Simulation summary

RbSn$_{3}$As$_{3}$ (Pnma)
functional: r²SCAN+rVV10
unit cell volume: 838.6 Å³
number of formula units Z: 4

CaHfO3 (R-3c)
functional: DFT (r2SCAN)
conventional cell volume (hexagonal axes): 387.6 Å³
number of formula units Z: 6

hexagonal close-packed lithium
functional: DFT (PBE)
cell volume (2 atoms): 40.21 Å³

Ti$_{2}$N$_{2}$O (I4/mmm)
functional: MS1
volume of the unit cell (10 atoms): 142.7 Å³

Sc$_{2}$GaN$_{3}$ (P$\bar{3}$m1)
functional: PET-OMat-S+D3(BJ) (machine-learned potential)
cell volume: 64.03 Å³
number of formula units Z: 1
volume per atom: 10.67 Å³

BaIr$_{2}$ (P4$_{3}$32)
functional: DFT (r2SCAN)
conventional cell volume (Z = 4): 306.9 Å³
volume per atom: 25.57 Å³

Ta$_{4}$Cr (R$\bar{3}$m)
functional: HSE03
unit cell volume (hexagonal axes): 251.6 Å³
number of formula units Z: 3
volume per atom: 16.77 Å³

MoAu$_{2}$Cu (P4mm)
functional: SevenNet-l3i5 (machine-learned potential)
unit cell volume (Z = 1): 64.01 Å³
volume per atom: 16.00 Å³